Simulation summary

With optB88-vdW, we obtain for Ti2InC MAX phase a cell volume of 120.7 Å³ and a number of formula units Z of 2.

Calculations on orthorhombic Ca4Cu3Al (#25) with r2SCAN meta-GGA yield a cell volume (Z = 1) of 199.0 Å³.

Calculations on Cu3Ta2O8 (P-1) with r2SCAN meta-GGA (remark: not the ground state) yield a cell volume (13 atoms) of 150.0 Å³ and a volume per atom of 11.54 Å³.

With HSE06+D3, we obtain for tetragonal AgAlSi2P4 (#121) a cell volume (Z = 2) of 301.8 Å³.

With MACE-MPA-0 (machine-learned potential), we obtain for TiVO4 (Cmmm) a cell volume (Z = 2) of 127.0 Å³.

Calculations on rhombohedral AlInGa2O6 (#146) with DFT-LDA yield a cell volume (hexagonal axes, 30 atoms) of 296.2 Å³.

With SevenNet-l3i5 (machine-learned potential), we obtain for monoclinic Rb2TeO2F4 (#12) a cell volume (Z = 2) of 330.8 Å³ and a volume per atom of 18.38 Å³.

With DFT (PBEsol), we obtain for monoclinic SrV2O6 (#12) a cell volume (18 atoms) of 231.6 Å³ and a volume per atom of 12.87 Å³.

Calculations on monoclinic Pb6S5 (#12) with r2SCAN+rVV10 yield a cell volume (Z = 2) of 599.3 Å³.

Calculations on Rb3K3OSe2 (Fmm2) with BEEF-vdW yield a cell volume (Z = 4) of 1225 Å³ and a volume per atom of 34.01 Å³.

With HSE06 hybrid DFT, we obtain for IrPt (I41/amd) a cell volume (8 atoms) of 116.0 Å³.

Calculations on hexagonal Zr2TlN (#194) with r2SCAN meta-GGA yield a cell volume (Z = 2) of 141.5 Å³.

Calculations on orthorhombic Tl2LiAgBr2Cl2 (#25) with B3PW91 yield a cell volume (Z = 1) of 237.9 Å³.

Calculations on monoclinic FeV3O8 (#8) with r2SCAN+U yield a cell volume (Z = 2) of 275.8 Å³ and a volume per atom of 11.49 Å³.

With rVV10, we obtain for trigonal MnGe2SeTe2 (#156) (remark: not the ground state) a cell volume of 156.6 Å³ and a number of formula units Z of 1.

Calculations on NaGa3Al (P6/mmm) with r2SCAN meta-GGA yield a cell volume (Z = 2) of 189.6 Å³.